DFT results

DFT (PBEsol) predicts that B2 AuZn (Pm-3m) has a unit cell volume of 30.65 Å³, a number of atoms in the cell of 2 and a volume per atom of 15.33 Å³.

r2SCAN meta-GGA gives Zr6ZnBi2 (P-62m) a unit cell volume of 204.8 Å³, a number of formula units Z of 1 and a volume per atom of 22.75 Å³.